Simulation summary

With r²SCAN, we obtain for diffusion of interstitial Ni in θ-aluminum oxide (2+ charge state, unpaired electrons: 2) (remark: this method missed its lab check) a migration energy Em parallel to [0 1 0] of 0.58 eV.

With RPA+ on r²SCAN's orbitals, we obtain for diffusion of interstitial C in bixbyite yttria (2- charge state) (remark: this method missed its lab check) a migration energy Em parallel to [0 1 0] of 1.38 eV.

With r²SCAN, we obtain for diffusion of interstitial Ag in rutile germania (1+ charge state) (remark: this method missed its lab check) a migration energy Em parallel to [0 0 1] of 0.16 eV.

Calculations on vacancy-mediated Zr diffusion on the Al sublattice in wurtzite aluminum nitride in P63mc (2- charge state) with HSE06 yield a migration barrier for 3D diffusion of 2.99 eV and a highest TS energy among impurity hops of 0.93 eV.

With HSE06, we obtain for Pd migration by the interstitial mechanism in GaAs in F-43m (zinc-blende, charge 0) a migration barrier for 3D diffusion of 0.07 eV.

With HSE06, we obtain for diffusion of interstitial Cu in tetragonal tin monoxide (1+ charge state) (remark: this method missed its lab check) an energy barrier for diffusion within the (0 0 1) plane of 0.60 eV.

Calculations on F migration by the interstitial mechanism in HfO2 in P21/c (monoclinic, charge -1) with r²SCAN yield a migration energy barrier Em parallel to the (1 0 0) plane of 1.52 eV and an activation barrier for 3D migration (upper bound) of 2.41 eV.

Calculations on diffusion of interstitial Br in zinc-blende gallium antimonide (1+ charge state) with HSE06 (remark: The final single points moved r2SCAN's barrier by -0.14 eV, so it depends on the k-points, or on which electronic state a run finds; not checked against measurements) yield an activation energy for 3D migration of 1.22 eV.

With r²SCAN, we obtain for diffusion of interstitial Br in rutile titanium dioxide in P42/mnm (1- charge state) (remark: In r2SCAN another form that isn't compact lies up to 0.2 eV below the one that the barrier counts from; The lowest form's or the saddle's largest moves, in the smaller cell and then in HSE06, add up to over 0.8 Å, so HSE06's value is less sure) a migration barrier for 3D diffusion of 1.37 eV.